Calculated properties

r2SCAN gives Ga$_{2}$Al$_{7}$ (R-3m, No. 166) a volume of the conventional unit cell (hexagonal axes) of 439.8 Å³ and a number of formula units Z of 3.
r²SCAN+rVV10 gives In2GaAlAs4 (R3m) a volume of the conventional unit cell (hexagonal axes) of 607.4 Å³ and a number of formula units Z of 3.
vdW-DF-C09 predicts that MgZnO$_{2}$ (Pmmn, No. 59) has a volume of the conventional unit cell of 77.03 Å³, a number of formula units Z of 2 and a volume per atom of 9.628 Å³.
MS2 gives InSiCN (P3m1) a volume of the conventional unit cell of 50.19 Å³ and a number of formula units Z of 1.
HSE06 predicts that PbHgSiS4 (I-4) has a volume of the conventional unit cell of 334.6 Å³ and a number of atoms in the cell of 14.
SevenNet-0 (machine-learned potential) predicts that LuScHf$_{2}$Ge$_{8}$ (Cm, No. 8) has a volume of the conventional unit cell of 452.6 Å³, a number of atoms in the cell of 24 and a volume per atom of 18.86 Å³.
SCAN gives LaSn$_{2}$TaO$_{6}$ (Fm-3m, No. 225) a volume of the conventional unit cell (Z = 4) of 631.3 Å³.
r²SCAN+rVV10 gives Zn2TiO4 (P4322) a volume of the conventional unit cell (Z = 4) of 299.0 Å³ and a volume per atom of 10.68 Å³.
r²SCAN+rVV10 predicts that Cl11Gd6Ir (No. 12) has a volume of the conventional unit cell (36 atoms) of 888.8 Å³.
r²SCAN+U predicts that ilmenite sodium metabismuthate has a volume of the conventional unit cell (hexagonal axes) of 429.6 Å³ and a number of formula units Z of 6.
PET-MAD-S 1.6 (machine-learned potential) gives Cs$_{2}$PbCl$_{2}$At$_{2}$ (I4/mmm, No. 139) a volume of the conventional unit cell of 639.8 Å³ and a number of atoms in the cell of 14.
r2SCAN gives YZr$_{2}$B$_{6}$ (P6/mmm, No. 191) a volume of the conventional unit cell of 97.56 Å³ and a number of formula units Z of 1.
PET-MAD-S 1.6 (machine-learned potential) gives ZnSc2Zr (P4/mmm) a volume of the conventional unit cell of 85.67 Å³ and a number of atoms in the cell of 4.
PET-OMAD-S (machine-learned potential) predicts that TaNbV (Imma, No. 74) has a volume of the conventional unit cell (12 atoms) of 195.7 Å³ and a volume per atom of 16.31 Å³.
PBE predicts that In$_{2}$AlN$_{3}$ (P3m1, No. 156) has a volume of the conventional unit cell of 85.80 Å³ and a number of formula units Z of 1.
PBE gives Mo4W2CoIr (Pm) a volume of the conventional unit cell (8 atoms) of 121.6 Å³ and a volume per atom of 15.20 Å³.
r²SCAN+rVV10 predicts that Sr$_{3}$W$_{2}$N$_{6}$ (I4/mmm, No. 139) has a volume of the conventional unit cell (22 atoms) of 323.6 Å³.
SOGGA11 predicts that Ba$_{6}$S$_{5}$ (C2/m, No. 12) has a volume of the conventional unit cell (22 atoms) of 801.0 Å³.
PET-MAD-S 1.6 (machine-learned potential) gives Cd2Zn3S2Te3 (R3m) a volume of the conventional unit cell (hexagonal axes) of 815.5 Å³, a number of formula units Z of 3 and a volume per atom of 27.18 Å³.
PBE predicts that willemite-II trisilicon tetranitride has a volume of the conventional unit cell (Z = 4) of 275.7 Å³ and a volume per atom of 9.846 Å³.
HSE06 predicts that sodium zinc arsenate (I-4, No. 82) has a volume of the conventional unit cell of 209.1 Å³, a number of atoms in the cell of 14 and a volume per atom of 14.94 Å³.
r2SCAN gives Mg$_{3}$In$_{4}$Sn$_{2}$ (C2/c, No. 15) a volume of the conventional unit cell of 878.8 Å³, a number of formula units Z of 4 and a volume per atom of 24.41 Å³.
r2SCAN gives SrLaAl$_{4}$ (Immm, No. 71) a volume of the conventional unit cell of 322.4 Å³ and a number of formula units Z of 2.
LAK predicts that niobium monoarsenide (I4$_{1}$md, No. 109) has a volume of the conventional unit cell of 146.4 Å³ and a number of atoms in the cell of 8.